First-principles data

Compound  Symmetry  Case  Theory  Remark  Result
GaSiPN4  Cc  -  first-order quasi-harmonic phonons in HSE06 (with r2SCAN's k-mesh correction)  -  Reuss bulk modulus at 300 K by HSE06 214.3 GPa; mean linear thermal expansion from 300 to 1000 K by HSE06 3.0 10⁻⁶/K; mean linear thermal expansion at 300 K by HSE06 1.5 10⁻⁶/K; mean Grüneisen parameter at 300 K by HSE06 0.46; heat capacity at constant pressure at 300 K by HSE06 99.4 J/(mol K); thermal pressure coefficient at 300 K by HSE06 0.98 MPa/K
niobium oxide Nb4O5  P42/nmc, tetragonal  +1.2% equibiaxial strain in (100)  PBEsol+DMFT  -  electronic heat capacity coefficient γ 5.355 mJ/(mol K²)
91.9TiO2·8.1Bi2O3 glass  -  -  r2SCAN+rVV10  a learned potential made the glass  vibrational entropy at 300 K 2.25 k_B per atom; zero-point energy 71.1 meV/atom
Ni8SiAs2  C2/m, monoclinic  -  r²SCAN  -  energy above hull 36 meV/atom; cohesive energy 4.59 eV/atom; states at Fermi level 0.56 per eV per atom; unenhanced Sommerfeld coefficient 14.5 mJ/(mol K²); density 8.57 g/cm³
lanthanum palladium oxide La4Pd3O8  I4/mmm, tetragonal  biaxially strained by +1.6% in the (001) plane, cell otherwise fixed  PBEsol+DMFT  -  electronic heat capacity coefficient γ 12.54 mJ/(mol K²)
lanthanum nickel oxide La16Ni8O33  I-4, tetragonal  -  r²SCAN  -  energy above hull 10 meV/atom; cohesive energy 6.34 eV/atom; states at Fermi level 0.006 per eV per atom; unenhanced Sommerfeld coefficient 0.85 mJ/(mol K²); density 7.06 g/cm³
Nb-Zn-Al compound Nb10ZnAl4  P42/mnm, tetragonal  -  r2SCAN, harmonic  -  ratio of the lowest phonon gap's upper edge to its lower (1 if there is no gap) by r2SCAN 1.05; zero-point energy by r2SCAN 37.6 meV per atom; vibrational entropy at 298 K by r2SCAN 428 J/(mol K)
Pt-Cu compound Pt2Cu  -  (0001) thin film, thickness ~13 Å, Ni replacing the outermost Pt atoms  PBEsol+DMFT  -  electronic heat capacity coefficient γ 60.48 mJ/(mol K²)